cubic In3Tm (space group Pm-3m) by SCAN -> cell volume 94.16 Å³, number of atoms in the cell 4
monoclinic Al2GaLi3O6 (space group C2/m) by DFT-PBE -> cell volume (Z = 2) 209.2 Å³